DFT results

rhombohedral C$_{2}$HfTa (space group R$\bar{3}$m), Ag$_\text{i}$ center by r²SCAN (remark: with one C atom pushed out of its site, with the framework broken) => E$_{b}$ of one added Ag atom -9.42 eV